Simulation summary

r2SCAN run on LaAgIn in P-6m2 finished: unit cell volume (3 atoms) = 79.71 Å³
HSE06 run on rocksalt europium monoxide finished: unit cell volume = 134.5 Å³, number of formula units Z = 4, volume per atom = 16.81 Å³